Computed values

Compound	Symmetry	System	Theory	Remark	Result	measured
TiNb2MoN4	#156	-	hybrid DFT (HSE06)	-	calculated band gap 0.00 eV	-
Sc2Ga2Sn	P4/mbm	-	DFT (r2SCAN)	-	unscreened plasma energy of free electrons 3.09 eV; least unscreened plasma energy over polarisations 3.00 eV; lowest plasmon 14.51 eV; sunlight absorbed by an opaque piece 42 %; daylight through a 10 nm film 18 %; width of hyperbolic range 0.00 eV	-
CoPSe	#61	(001)-oriented surface, outermost layer Se, subsurface Co, from the bulk band edges	DFT (r2SCAN)	-	surface electron affinity 4.42 eV	-
Sc3Cu2Al7	C2/m	-	DFT (LDA)	-	density of states within about 0.4 eV of the Fermi level 0.418 states/eV per atom	-
Zr2CO	#166	+1% axial strain in the [0001] direction	DFT (r2SCAN)	-	resistivity times mean free path, ρλ (in the basal plane) 9.632 10⁻¹⁶ Ω m²; resistivity times mean free path, ρλ (along c) 29.23 10⁻¹⁶ Ω m²; energy relative to the unstrained cell 1.010 meV/atom; uniaxial stress, positive in tension 2.577 GPa	-
a-Si0.58Mg0.21P0.21O1.9	-	-	DFT (r2SCAN)	a learned potential made the glass	static dielectric constant 4.858	-
Mg6Ga2N	#225	-	HSE12s	-	density of states within about 0.2 eV of the Fermi level 0.360 states/eV per atom	-
Y2MnIr2	#71	-	DFT (r2SCAN)	-	states at the Fermi level per eV per atom of its element (Y 4d) 0.65; states at the Fermi level per eV per atom of its element (Mn 3d) 0.41; states at the Fermi level per eV per atom of its element (Ir 5d) 0.37	-
BaSc2Ni9	R-3m	-	DFT (r2SCAN)	-	shear modulus 50.2 GPa; Young's modulus 134 GPa; Poisson ratio 0.33; density 7.51 g/cm³; hydrostatic bulk modulus 132 GPa; universal anisotropy index 0.44	-
PdCu5	#12	-	DFT (r2SCAN)	-	nearest neighbours (Cu–Cu) 2.52 Å; nearest neighbours (Pd–Cu) 2.58 Å	-
TmCd3	Cmcm	-	DFT (r2SCAN)	-	interband ε2 (3 eV) 12; interband ε2 (5 eV) 5.4	-
La3BiTe6	Cmc21	-	r2SCAN+SOC	-	valence spin splitting 0.00 meV; valence spin splitting coefficient α 0.08 eV Å; conduction spin splitting 37 meV; conduction spin splitting coefficient α 0.54 eV Å	-
TiZnSn	#65	-	DFT (r2SCAN)	-	electrons per atom (filled shells, Ti 3d) 3.2; band centre from the Fermi level (filled shells, Ti 3d) -1.61 eV; electrons per atom (filled shells, Zn 3d) 10; band centre from the Fermi level (filled shells, Zn 3d) -7.70 eV; electrons per atom (filled shells, Sn 5s) 1.5; band centre from the Fermi level (filled shells, Sn 5s) -8.18 eV	-
NiPt	#12	-	DFT (r2SCAN)	-	magnetisation 0.55 T; spin polarisation at Fermi level -69 %	NiPt (disordered, Fm-3m): saturation moment per atom 0.25 μB (disordered, vibrating sample magnetometer)
Mn2(PO4)Cl	#33	-	r2SCAN+U and HSE06	-	electronic permittivity 3.00; ionic permittivity 5.35; refractive index 1.73; birefringence 0.027; reflectance below the gap 0.072; electronic polarisability 10.8 Å³ per formula unit	-
wurtz-stannite Ag2CdGeS4	-	holes	r2SCAN+SOC	The undoped crystal's own electrons and holes change the coefficient by 10 μV/K or more up to 10¹⁸ per cm³ at 900 K, and the second set's often at heavier doping and lower temperature too. Those values hang on the gap, and on giving electrons and holes the same relaxation time. r2SCAN usually makes a gap too narrow. HSE06 gives these bands a gap of 1.75 eV	Seebeck coefficient at 900 K (doping 1e+18 per cm³) 679 μV/K; Seebeck coefficient at 900 K (doping 1e+19 per cm³) 527 μV/K; Seebeck coefficient at 900 K (doping 1e+20 per cm³) 332 μV/K; Seebeck coefficient at 900 K (doping 1e+21 per cm³) 154 μV/K	-
Bi6TeO12	#148	holes	r2SCAN+SOC	-	highest power factor over relaxation time (300 K) 13 ×10¹⁰ W/(m K² s); highest power factor over relaxation time (600 K) 22 ×10¹⁰ W/(m K² s); highest power factor over relaxation time (900 K) 25 ×10¹⁰ W/(m K² s)	-
Pd5HgAs	#123	-	PBEsol+SOC	-	resistivity at 300 K (a) 9.2 μΩ cm; resistivity at 300 K (c) 8.8 μΩ cm	-
Ca3ZrSi2O9	P21/c	Li on Ca's site, site 4e at 0.36 0.08 0.39	r2SCAN with HSE06 band edges	further charges may be stable	transition level above valence band (0/-1) 1.47 eV; transition level below conduction band (0/-1) 4.87 eV	-
W2Se3Te	#187	-	HSE06+D3(BJ)	-	elastic constant C33 96.08 GPa; elastic constant C44 36.35 GPa; Poisson's ratio (Hill average) 0.175	-
ThCo2	#191	-	r2SCAN+rVV10	-	net magnetic moment 0.00 μB per atom	-
Cs3ErF6	#12	-	r2SCAN shifted to the HSE06 gap	-	refractive index at long wavelengths 1.48; electronic permittivity 2.18; refractive index at 589 nm 1.48; birefringence at long wavelengths 0.001; birefringence at 589 nm 0.001; Abbe number 85	-
K2TeO3	#147	F-for-O substitution (FO)	r2SCAN with HSE06 band edges	-	zero phonon line (hole capture at charge -1) 2.92 eV; relaxation energy (hole capture at charge -1) 0.78 eV; mean phonon energy (hole capture at charge -1) 52 meV; classical barrier to nonradiative capture (hole capture at charge -1) 1.46 eV; emission peak if radiative (hole capture at charge -1) 2.14 eV; emission width at 300 K (hole capture at charge -1) 0.54 eV	-
orthorhombic perovskite LaInO3	-	Ga-for-In substitution (GaIn), 12.5% Ga substitution	DFT (LDA)	-	calculated widest gap near the Fermi level 2.794 eV; calculated gap between filled and empty levels 2.794 eV	-